DFT results

Ca2PdZn3 [R-3m, rhombohedral] was studied in r²SCAN, where its electric field gradient (EFG) Vzz at palladium nuclei equals -5.66 ×10²¹ V/m², its asymmetry parameter η of the Pd EFG tensor equals 0.00, its Pd quadrupolar coupling magnitude equals 90.3 MHz, its frequency of the uppermost Pd NQR line equals 27.1 MHz, its electric field gradient (EFG) Vzz at zinc nuclei equals -2.04 ×10²¹ V/m² and its asymmetry parameter η of the Zn EFG tensor equals 0.13.
Within r2SCAN with HSE06 band edges, N replacing O in dolomite-type MgSn(BO3)2 (at the allowed chemical potentials that minimize its formation energy) is found to have a defect formation energy of the +3 charge state for EF at the valence band edge of 0.02 eV, a defect formation energy of the +2 charge state for EF at the valence band edge of 0.31 eV, a defect formation energy of the +1 charge state for EF at the valence band edge of 1.40 eV, a defect formation energy of the 0 charge state for EF at the valence band edge of 2.84 eV and a defect formation energy of the -1 charge state for EF at the valence band edge of 6.15 eV.
Within PET-OMat-S (machine-learned potential), RhCuSn3 [I4mm, tetragonal] is found to have a formation energy per atom of -0.09 eV per atom.
ZrVMo2N4 [P-1, triclinic] was studied in r²SCAN (remark: doubtful: the cells may differ in a second way, such as a distortion that only some of them made, so their differences needn't come from the stated change), where its mean density of states in a window of roughly ±0.4 eV centred on EF equals 0.364 states/eV per atom and its energy relative to the P2/m ordering with 44% unlike pairs equals -20.28 meV atom⁻¹.
Within r²SCAN, Y12Al7As [I4/mcm, tetragonal] is found to have a net magnetization of 0.05 μB per atom.
RbCdLaF6 [P312, trigonal] was studied in HSE06, where its calculated energy gap equals 7.13 eV.
Ca5Al2Bi6 [Pbam, orthorhombic] was studied in r2SCAN, from the optical spectrum, where its Drude plasma frequency equals 1.78 eV.
Holes in BiPdSbO6 [P312] was studied in HSE06 + spin-orbit coupling, where its Seebeck coefficient S at T = 300 K and doping concentration 1e+18 cm⁻³ equals 420 μV/K, its Seebeck coefficient S at T = 300 K and doping concentration 1e+19 cm⁻³ equals 231 μV/K, its Seebeck coefficient S at T = 300 K and doping concentration 1e+20 cm⁻³ equals 110 μV/K and its Seebeck coefficient S at T = 300 K and doping concentration 1e+21 cm⁻³ equals 78 μV/K.
Within r2SCAN+SOC, BaSrCa2Li [P4/mmm, tetragonal] is found to have a mean density of states in a window of roughly ±0.2 eV centred on EF of 1.291 states/eV per atom.
The (01-11) surface of SrZn2Sb2 [P-3m1] was studied in r2SCAN+rVV10, where its γ_surf equals 0.46 J m-2.
Within LDA, ZnHfO3 [R3c, rhombohedral] is found to have a mean atomic volume of 11.1 Å3/atom.
Within r²SCAN, SrRu4P3 [P4/mmm] is found to have a Ru quadrupolar coupling magnitude of 44.9 MHz and a frequency of the uppermost Ru NQR line of 13.4 MHz.